Formula	Space group	Functional	Result
HfGaAl	Imma	HSE06	volume of the conventional unit cell (12 atoms) 202.9 Å³
Ta2Ti2CN3	#6	MACE-MPA-0 (machine-learned potential)	volume of the conventional unit cell (Z = 1) 84.61 Å³
LaRh2Pt3	#65	r²SCAN	volume of the conventional unit cell (Z = 2) 217.3 Å³
SbSO	#139	GGA-PBEsol	volume of the conventional unit cell 205.5 Å³; number of atoms in the cell 12